Computed values

Q: What does GGA-PBE give for U2ReH6 [No. 225] (no spin)?
A: The density is 12.58 g cm⁻³, the atomization energy per atom is 3.77 eV atom⁻¹ and the total DOS at the Fermi energy is 1.94 per eV per atom.

Task: estimate the r2SCAN+U result for K2FeVF6 [I4/mmm].
Answer: density 3.52 g cm⁻³ and energy above the lowest-energy combination of other phases 16 meV/atom

Task: estimate the r²SCAN result for ZrTiGa2 [P4/mmm].
Answer: density 6.77 g cm⁻³, atomization energy per atom 4.53 eV atom⁻¹ and total DOS at the Fermi energy 0.641 per eV per atom

Task: estimate the r²SCAN result for LaAgTiO4 [No. 129].
Answer: density 6.37 g cm⁻³, energy above the lowest-energy combination of other phases 83 meV/atom and atomization energy per atom 6.07 eV atom⁻¹